Computed values

Cr1 Mn1 (No. 221) was studied in r2SCAN meta-GGA, where its 400–700 nm absorption cross section per volume of a sphere in water in the small-particle limit equals 11 μm²/μm³ and its 700–1350 nm absorption cross section per volume of a sphere in water in the small-particle limit equals 10 μm²/μm³.
Within r2SCAN meta-GGA, Ru5 Sc4 Y1 (No. 123) is found to have a 400–700 nm absorption cross section per volume of a sphere in water in the small-particle limit of 16 μm²/μm³ and a 700–1350 nm absorption cross section per volume of a sphere in water in the small-particle limit of 9.5 μm²/μm³.
Within r2SCAN meta-GGA, Al3 Ni2 Pd1 Zr3 (No. 189) is found to have a 400–700 nm absorption cross section per volume of a sphere in water in the small-particle limit of 12 μm²/μm³ and a 700–1350 nm absorption cross section per volume of a sphere in water in the small-particle limit of 3.6 μm²/μm³.
Au10 Ca1 La1 (No. 47) was studied in r2SCAN meta-GGA, where its 400–700 nm absorption cross section per volume of a sphere in water in the small-particle limit equals 27 μm²/μm³ and its 700–1350 nm absorption cross section per volume of a sphere in water in the small-particle limit equals 5.3 μm²/μm³.
Within r2SCAN meta-GGA, Rh1 Sc2 Sn6 (No. 65) is found to have a 400–700 nm absorption cross section per volume of a sphere in water in the small-particle limit of 13 μm²/μm³ and a 700–1350 nm absorption cross section per volume of a sphere in water in the small-particle limit of 5.2 μm²/μm³.
Within r2SCAN meta-GGA, N2 Zr3 (No. 167) is found to have a 400–700 nm absorption cross section per volume of a sphere in water in the small-particle limit of 18 μm²/μm³ and a 700–1350 nm absorption cross section per volume of a sphere in water in the small-particle limit of 7.0 μm²/μm³.
Mn1 Ta4 W3 (No. 123) was studied in r2SCAN meta-GGA, where its 400–700 nm absorption cross section per volume of a sphere in water in the small-particle limit equals 13 μm²/μm³ and its 700–1350 nm absorption cross section per volume of a sphere in water in the small-particle limit equals 4.7 μm²/μm³.
Within r2SCAN meta-GGA, Ga2 Ti7 (No. 164) is found to have a 400–700 nm absorption cross section per volume of a sphere in water in the small-particle limit of 12 μm²/μm³ and a 700–1350 nm absorption cross section per volume of a sphere in water in the small-particle limit of 4.9 μm²/μm³.